Calculations on LiCa2RuO6 (I4/m) with PBEsol+DMFT yield a Sommerfeld constant of 21.47 mJ/(mol K²).
Calculations on Rh2CoNiAl4 (P4mm) with PBEsol+DMFT yield a Sommerfeld constant of 15.368 mJ/(mol K²).
With PBEsol+DMFT, we obtain for the Sc-Ti-In compound ScTi2In3 (Cmmm, orthorhombic) (in the unit cell of ScZr2In3) a Sommerfeld constant of 32.334 mJ/(mol K²).
In experiments on unstrained NbB2 (P6/mmm), the Sommerfeld coefficient is 2.361 mJ/(mol K²). With PBEsol+DMFT, we obtain for AlB2-type NbB2 (under biaxial strain of +3.6% in the (10-10) plane) a Sommerfeld constant of 2.919 mJ/(mol K²).